DFT results

| compound | symmetry | case | method | remark | result | experiment |
|---|---|---|---|---|---|---|
| trigonal AgCuOsCl<sub>6</sub> | P-31c, #163 | - | r2SCAN | - | silver 4d occupation number per atom 9.9; centre of gravity of the occupied Ag 4d states with respect to the top of the valence band -2.96 eV; copper 3d occupation number per atom 9.6; centre of gravity of the occupied Cu 3d states with respect to the top of the valence band -1.67 eV; osmium 5d occupation number per atom 6.3; centre of gravity of the occupied Os 5d states with respect to the top of the valence band -3.05 eV | - |
| orthorhombic LuMnSi | Pnma, #62 | - | r²SCAN + SOC | - | Lu orbital magnetic moment (spin quantization axis along a) 0.000 μ_B | - |
| AuInTe2 | I-42d | - | SOGGA | - | lowest q = 0 optical phonon frequency ν<sub>opt</sub> (minus sign if imaginary) 22.20 1/cm | - |
| tetragonal Y<sub>2</sub>CoRuSi<sub>2</sub> | P-4m2, #115 | 99Ru Mössbauer spectrum | r2SCAN | - | ruthenium isomer shift referenced to metallic ruthenium -0.14 mm/s; Ru quadrupole coupling constant 0.17 mm/s; EFG V<sub>zz</sub> (Ru) 2.17 ×10²¹ V/m²; η of the EFG at Ru 0.00 | - |
| In2Ga3AlSb6 | Pmm2 | - | r2SCAN | - | lowest q = 0 optical phonon frequency ν<sub>opt</sub> (minus sign if imaginary) 38.16 1/cm; lattice thermal conductivity at room temperature, averaged over x, y and z 13.96 W/(m K); isotopically pure lattice thermal conductivity κ<sub>pure</sub> at room temperature, averaged over x, y and z 14.09 W/(m K) | - |
| monoclinic Mg<sub>4</sub>Pt<sub>2</sub>In<sub>5</sub> | P2/m, #10 | - | r2SCAN | - | σ<sub>abs</sub>/V for a small spherical nanoparticle in water at λ = 400–700 nm 11 μm²/μm³; σ<sub>abs</sub>/V for a small spherical nanoparticle in water at λ = 700–1350 nm 2.0 μm²/μm³ | - |
| C16H28N6O16U2 | P-1 | - | r²SCAN+rVV10 | - | distance to the convex hull 290 meV per atom; cohesive energy E<sub>c</sub> 4.71 eV atom⁻¹; density 2.79 g/cm^3; ΔH<sub>f</sub> (incl. SOC) -0.669 eV atom⁻¹ | - |
| monoclinic YWO<sub>4</sub> | C2, #5 | - | HSE06 | - | calculated smallest direct gap 0.71 eV | - |
| Cd(0001) on NiSi(111) (MnP structure) | - | - | r²SCAN+rVV10 | - | W<sub>sep</sub> 1.61 J/m^2; min(W<sub>sep</sub>, 2γ_metal) 0.92 J/m^2; equilibrium contact angle 0 deg; separation between the metal and substrate slabs 1.75 angstrom | - |
| monoclinic Pd<sub>8</sub>SiAs<sub>2</sub> | C2/m, #12 | - | r2SCAN | - | imaginary dielectric function ε<sub>2</sub> (interband only) at 3 eV 11; imaginary dielectric function ε<sub>2</sub> (interband only) at 5 eV 7.2 | - |
| orthorhombic Cr<sub>2</sub>Pd<sub>6</sub>Cu | Fmmm, #69 | - | r2SCAN | - | nearest-neighbour bond length d(Cr–Pd) 2.63 angstrom; nearest-neighbour bond length d(Pd–Cu) 2.65 angstrom | - |
| tetragonal NbPd<sub>12</sub>Zn<sub>3</sub> | P4/mmm, #123 | - | r2SCAN | - | reflectance at a wavelength of 450 nm 55 %; reflectance at a wavelength of 550 nm 66 %; reflectance at a wavelength of 633 nm 66 %; reflectance at a wavelength of 650 nm 67 % | - |
| orthorhombic perovskite strontium stannate (001) | Pnma, #62 | 5.7 Å thick layer | HSE06 | - | surface energy σ 1.1 J/m^2 | - |
| Ba3MgSi2 | Ibam | - | r2SCAN | - | average phonon frequency of the Ba atoms 72 1/cm; average phonon frequency of the Mg atoms 189 1/cm; average phonon frequency of the Si atoms 187 1/cm | - |
| monoclinic Nb<sub>2</sub>PdS<sub>5</sub> | C2/m, #12 | holes | r²SCAN + SOC | The undoped crystal's own electrons and holes change the coefficient by 10 μV/K or more up to 10²¹ per cm³ at 300 K, up to 10²¹ at 600 K and up to 10²¹ at 900 K, and the second set's often at heavier doping and lower temperature too. Those values, of which some even have their sign reversed, hang on the overlap, and on giving electrons and holes the same relaxation time. r2SCAN can close a real gap. HSE06 gives these bands no gap | Seebeck coefficient at 900 K and a carrier concentration of 1e+18 cm⁻³ -19 uV/K; Seebeck coefficient at 900 K and a carrier concentration of 1e+19 cm⁻³ -19 uV/K; Seebeck coefficient at 900 K and a carrier concentration of 1e+20 cm⁻³ -17 uV/K; Seebeck coefficient at 900 K and a carrier concentration of 1e+21 cm⁻³ 7 uV/K | - |
| triclinic LiW<sub>2</sub>O<sub>4</sub>Br<sub>5</sub> | P-1, #2 | - | G0W0 with spin-orbit coupling | - | calculated VBM–CBM gap 2.2 eV | - |
| orthorhombic Na<sub>2</sub>LiAlP<sub>2</sub> | Cmce, #64 | - | r2SCAN | - | Fröhlich coupling constant α for holes 1.83; hole-polaron binding energy E<sub>b</sub> 67 meV; mean longitudinal optical phonon energy 36 meV | - |
| orthorhombic silicon ditelluride | Ibam, #72 | - | r²SCAN and r²SCAN+rVV10 | - | highest polar longitudinal optical phonon frequency 391 1/cm | - |
| monoclinic K<sub>2</sub>HgSe<sub>2</sub> | C2/m, #12 | - | r²SCAN0 | - | calculated VBM–CBM gap 3.4 eV | - |
| tetragonal Tl<sub>2</sub>Ag<sub>2</sub>TiS<sub>4</sub> | P4<sub>2</sub>/mcm, #132 | - | r²SCAN+rVV10 | - | calculated spin-orbit-corrected direct band-gap energy 1.81 eV | - |
| tetragonal YCuOS | P4/nmm, #129 | - | r2SCAN | - | yttrium 4d occupation number per atom 1.3; centre of gravity of the occupied Y 4d states with respect to the top of the valence band -4.26 eV; copper 3d occupation number per atom 9.8; centre of gravity of the occupied Cu 3d states with respect to the top of the valence band -2.10 eV; oxygen 2p occupation number per atom 4.9; centre of gravity of the occupied O 2p states with respect to the top of the valence band -3.80 eV | - |
| NaYbMnS3 | P21/m | - | r2SCAN | - | calculated VBM–CBM gap 0.0 eV | - |
| tetragonal CuAg<sub>5</sub> | P4/mmm, #123 | - | r2SCAN | - | L* (CIELAB colour) 95; CIELAB a* 0.00; b* coordinate in CIELAB colour space 14; metric chroma C*<sub>ab</sub> 14 | - |
| orthorhombic NbCoPd | Cmcm, #63 | - | r²SCAN + SOC | - | Nb orbital magnetic moment (spin quantization axis along b) -0.008 μ_B; Co orbital magnetic moment (spin quantization axis along b) 0.053 μ_B; Pd orbital magnetic moment (spin quantization axis along b) 0.002 μ_B; local orbital moment on Nb for spin quantisation along the c axis 0.001 μ_B; local orbital moment on Co for spin quantisation along the c axis 0.057 μ_B; local orbital moment on Pd for spin quantisation along the c axis 0.003 μ_B | - |
| monoclinic NiC<sub>2</sub>N<sub>2</sub>SeS | Cm, #8 | - | r²SCAN+rVV10 | - | enthalpy of formation 0.1 eV atom⁻¹ | - |
| tetragonal Ba<sub>2</sub>Sc<sub>2</sub>Si<sub>2</sub>O | I4/mmm, #139 | - | r²SCAN+rVV10 | - | single-crystal elastic constant C11 120 GPa; single-crystal elastic constant C12 45.5 GPa; single-crystal elastic constant C13 14.1 GPa; single-crystal elastic constant C33 57.7 GPa; single-crystal elastic constant C44 21.2 GPa; single-crystal elastic constant C66 78.5 GPa | - |
| triclinic C<sub>7</sub>H<sub>14</sub>ClN<sub>10</sub>O<sub>6</sub>Pr | P-1, #2 | - | r²SCAN+rVV10 | 4f levels left out | layer exfoliation energy 33.5 meV/Å^2; exfoliation energy per atom 38 meV per atom; rigid-layer exfoliation energy 44.4 meV/Å^2; monolayer IP 6.43 eV | - |
| orthorhombic Sn<sub>3</sub>GeSe<sub>4</sub> | Pmn2<sub>1</sub>, #31 | - | r²SCAN+rVV10 | - | electron m* (∥ c) 0.22 m0; electron effective mass along the a axis 0.29 m0; electron effective mass along b 0.43 m0 | - |
| BaCaHgBi₂ | Cmc2₁, #36 | - | PBEsol | - | incompressibility 33 GPa | - |
| orthorhombic distrontium silicide | Pnma, #62 | - | WC | - | calculated VBM–CBM gap 0.3 eV | - |
| tetragonal Mg<sub>2</sub>CdZnSe<sub>4</sub> | I-42m, #121 | Ce<sub>Cd</sub> center, at the allowed chemical potentials that minimize its formation energy | r²SCAN+rVV10 with HSE06 band edges | further charges may be stable | formation energy with the Fermi level at midgap 1.12 eV | - |
| tetragonal zircon bismuth vanadate | I4<sub>1</sub>/amd, #141 | - | BLYP | - | a 7.471 angstrom; lattice parameter c 6.545 angstrom | a = 7.3, c = 6.457 Å (zircon) |